Calculated properties

formula; space group; functional; formation energy per atom [eV per atom]
CoRh3Pt2; C2/m; r2SCAN meta-GGA; -0.02
K3Sb(NO3)3F3; Cmc21, orthorhombic; r2SCAN meta-GGA; -1.37
ZnCd3O8; R-3, rhombohedral; HSE06 hybrid DFT; -0.56
Cs4OI2; I4/mmm, tetragonal; r2SCAN+rVV10; -1.55
AuF2; I4/mcm, tetragonal; r2SCAN meta-GGA; -0.96
C12H20S6; I41/a, tetragonal; r2SCAN+rVV10; -0.07
Ba2LuZrO6; C2/m, monoclinic; HSE06 hybrid DFT; -3.04
Ag3BiTe4; I4/mmm; r2SCAN meta-GGA; -0.05
V2MoN3; R32, rhombohedral; r2SCAN meta-GGA; -1.11
AgZn(SeO4)2; C2/m; r2SCAN meta-GGA; -0.75
Ba2CeO4; I4/mmm, tetragonal; r2SCAN meta-GGA; -3.22
OsBe5; F-43m, cubic; r2SCAN meta-GGA; -0.18